DFT results

crystal & space group & method & enthalpy of formation [eV atom⁻¹] \\
\hline
Na2AsPS4 & P1 & DFT (PBEsol) & -0.61 \\